First-principles data

compound	space group	functional	r2SCAN-calculated average linear thermal expansivity at T = 300 K [10⁻⁶/K]	average linear thermal expansion coefficient from 300 to 1000 K calculated with r2SCAN [10⁻⁶/K]	average Grüneisen parameter at 300 K (r2SCAN)	r2SCAN thermal pressure coefficient at 300 K [MPa/K]
monoclinic Sc5O7	C2/m	r2SCAN, quasi-harmonic to first order	8.8	10.5	1.68	4.94